Computed values

PET-OMat-S (machine-learned potential) gives LaIn2BiTe4 (P2/m, no. 10) a volume of 36.5 Å3/atom.

r²SCAN predicts that Ca2Rh5ZnB2 (P4/mbm) has a volume of 13.8 Å3/atom.

GGA-PBEsol gives Au3Ni4 (C2/m) a volume of 13.3 Å3/atom.

r²SCAN gives BaCaAl2 (Cmcm) a volume of 37.4 Å3/atom.

GGA-PBEsol gives LiZrNO (Pmmn, no. 59) a volume of 10.8 Å3/atom.

DFT-LDA gives LaNi4Si (Cmmm) a volume of 13.5 Å3/atom.

MACE-MPA-0 (machine-learned potential) predicts that CoIrAl2 (P4/mmm, no. 123) (3 + 3 superlattice) has a volume of 12.7 Å3/atom.

SevenNet-l3i5 (machine-learned potential) predicts that CaCdPH (P63mc, no. 186) has a volume of 19.2 Å3/atom.